DFT results

We ran r2SCAN+rVV10 on TlSrNbS4 (P21/m, #11) and found that its theoretical lowest direct bandgap is 2.37 eV and its theoretical band-gap energy (incl. SOC) is 2.36 eV. When BiPdScSe3 (P21/m, #11) is calculated with r2SCAN+rVV10 shifted to the HSE06 gap, the theoretical absorption onset relative to the band gap is 0.30 eV, the photon energy hν at the 10 per micron onset of direct absorption is 1.85 eV, the direct absorption coefficient at 589 nm is 20 per μm and the ideal solar cell efficiency η (thickness L = 0.5 μm, direct absorption) is 13.2 %. When Sr2CaAg2 (P4/mbm, #127) is calculated with DFT-r2SCAN, the ΔEf is -0.24 eV per atom. When Zr3PbC (Pnma, #62) is calculated with DFT-r2SCAN, the G is 36 GPa and the elastic modulus is 98 GPa. When HfMo3Se2Te6 (P3m1, #156) is calculated with rVV10, the lowest optical-branch frequency at the BZ center (negative for an imaginary mode) is 12.71 1/cm. When tetragonal tungsten disilicide (I4/mmm, #139) is calculated with DFT-r2SCAN, the average linear thermal expansion coefficient at 300 K is 6.4 ppm/°C, the average linear thermal expansion coefficient between 300 and 1000 K is 7.2 ppm/°C, the full-QHA average linear expansion coefficient α at 300 K is 6.6 ppm/°C, the average Gruneisen parameter at 300 K is 1.67, the isochoric temperature derivative of pressure at 300 K is 4.4 MPa/K and the zero-point volume expansion is 0.45 % of volume. As measured, it has a linear thermal expansion coefficient of 7.9 10⁻⁶/K (273 to 1473 K). We ran r2SCAN+rVV10 on nitrogen oxide trifluoride (P-3m1, #164) and found that its net spin moment is 0.00 μB per atom. When YAu6In (C2/m) is calculated with DFT-r2SCAN, the plasma frequency is 5.05 eV, the Fermi velocity vF (rms) is 7.67 ×10⁵ m/s, the product of electrical resistivity ρ and carrier mean free path λ is 15.7 ×10⁻¹⁶ Ω m², the ωp,min is 4.29 eV, the maximum plasma frequency is 5.49 eV and the ρλ product along the best axis is 13.7 ×10⁻¹⁶ Ω m². We ran DFT-r2SCAN on Co2PdPt2 (C2/m) and found that its G is 79.4 GPa, its elastic modulus is 211 GPa, its transverse contraction ratio is 0.33, its density ρ is 14.8 g cm⁻³, its modulus of hydrostatic compression is 208 GPa and its universal elastic anisotropy index is 0.71. When Y3Rh2Au3 (P-62m, #189) is calculated with DFT-r2SCAN, the ΔEf is -0.88 eV per atom. We ran DFT-r2SCAN on Y3AuS6 (P-1, #2) (T = 600 K) and found that its lattice contribution to the thermal conductivity parallel to a is 1.9 W m⁻¹ K⁻¹, its b-axis lattice thermal conductivity is 2.3 W m⁻¹ K⁻¹ and its phonon thermal conductivity parallel to c is 1.6 W m⁻¹ K⁻¹. We ran DFT-HSE06 on a Sn atom occupying a Si site in non-crystalline Si0.3636N0.1818O0.4545 (remark: this method failed its lab check in oxides; a learned potential made the glass; HSE06 spreads holes too much in silica; the carrier often lies away from the defect) and found that its standard deviation of the (+1/0) charge transition level above the VBM across sites is 0.13 eV.